DFT results

According to r²SCAN, LiMn$_{2}$Ir$_{4}$Si$_{2}$ (I4/mmm, tetragonal) has a magnetic moment of 0.00 μB/formula unit.
According to r²SCAN+rVV10, K$_{2}$UPuSe$_{4}$ (P2/m, monoclinic) has a magnetic moment of 0.00 μB/formula unit.
According to r²SCAN, Pt$_{4}$Cu$_{3}$Si (I4/mmm, tetragonal) has a magnetic moment of 0.00 μB/formula unit.
According to r²SCAN, MnPS3 (P21/c) has a magnetic moment of 0.00 μB/formula unit.
According to r²SCAN, FrRbMnF$_{6}$ (F-43m, cubic) (remark: another spin order may be lower) has a magnetic moment of 3.00 μB/formula unit.
At the r²SCAN level, BaIr (Pnma, orthorhombic) shows a magnetic moment of 0.00 μB/formula unit.
At the r²SCAN+rVV10 level, Sr$_{3}$Bi$_{2}$Si$_{3}$S$_{12}$ (Ia-3d, cubic) shows a magnetic moment of 0.00 μB/formula unit.
At the r²SCAN+U level, Mg$_{14}$NiVO$_{16}$ (Pmmm, orthorhombic) shows a magnetic moment of 0.00 μB/formula unit.
According to PBEsol+SOC, FeTe5 (C2/m) (remark: another spin order may be lower) has a magnetic moment of 0.90 μB/formula unit.
At the r²SCAN level, Li$_{3}$MgCd$_{2}$Te$_{3}$Br$_{3}$ (Pmn2$_{1}$, orthorhombic) shows a magnetic moment of 0.00 μB/formula unit.
At the r²SCAN level, Sc$_{5}$InAl$_{2}$O$_{12}$ (P1, triclinic) shows a magnetic moment of 0.00 μB/formula unit.
At the r²SCAN level, Ir$_{9}$Zn$_{5}$GaSi$_{3}$ (P3m1, trigonal) shows a magnetic moment of 0.00 μB/formula unit.
At the r²SCAN level, ScFeP (Pnma, orthorhombic) shows a magnetic moment of 2.01 μB/formula unit.
According to HSE, CoPdNi (C2/m) has a magnetic moment of 3.22 μB/formula unit.
At the r²SCAN+rVV10 level, Cs$_{5}$HI$_{4}$ (P4/m, tetragonal) shows a magnetic moment of 0.00 μB/formula unit.
At the r²SCAN+rVV10 level, BiNbSe$_{4}$ (P3, trigonal) (remark: the magnetic order is undecided) shows a magnetic moment of 0.89 μB/formula unit.
At the r²SCAN level, Ti$_{8}$Si$_{3}$N$_{10}$ (R3m, rhombohedral) shows a magnetic moment of 0.00 μB/formula unit.
At the rev-vdW-DF2 level, Mg2Cd2Te3I2 (I-4m2) shows a magnetic moment of 0.00 μB/formula unit.
At the r²SCAN level, GdFe$_{6}$Ga$_{6}$ (Immm, orthorhombic) shows a magnetic moment of 6.08 μB/formula unit.
At the r²SCAN level, Ni$_{8}$Si (I4/mmm, tetragonal) shows a magnetic moment of 3.90 μB/formula unit.
According to r²SCAN, Ra$_{2}$AcTaO$_{6}$ (C2/m, monoclinic) has a magnetic moment of 0.00 μB/formula unit.
At the HSEsol level, CaCd$_{23}$Be$_{6}$Se$_{30}$ (P1, triclinic) shows a magnetic moment of 0.00 μB/formula unit.
According to r²SCAN, In$_{2}$CrAsTe$_{3}$ (R3m, rhombohedral) (remark: the magnetic order is undecided) has a magnetic moment of 0.00 μB/formula unit.
According to r²SCAN, TaCo$_{4}$Al$_{3}$ (I4/mmm, tetragonal) has a magnetic moment of 2.25 μB/formula unit.
At the r²SCAN level, Gd$_{2}$Mo$_{4}$O$_{15}$ (P-1, triclinic) shows a magnetic moment of 0.00 μB/formula unit.
According to r²SCAN+rVV10, RaTe (P6$_{3}$/mmc, hexagonal) has a magnetic moment of 0.00 μB/formula unit.
According to HISS, MnFe3Sn2F12 (C2) (remark: another spin order may be lower) has a magnetic moment of 17.00 μB/formula unit.
According to r²SCAN+rVV10, Pb$_{2}$ScNbO$_{6}$ (R3, rhombohedral) has a magnetic moment of 0.00 μB/formula unit.
At the r²SCAN level, YAgS2 (R-3m) shows a magnetic moment of 0.00 μB/formula unit.
According to r²SCAN, NaIrF$_{5}$ (C2/c, monoclinic) has a magnetic moment of 0.00 μB/formula unit.
At the r²SCAN level, Nd$_{3}$N$_{2}$ (P-3m1, trigonal) (remark: 4f moments left out) shows a magnetic moment of 0.43 μB/formula unit.
At the RPBE level, Mn$_{3}$Fe$_{3}$Ga$_{2}$C$_{2}$ (P-4m2, tetragonal) (remark: another spin order may be lower) shows a magnetic moment of 8.77 μB/formula unit.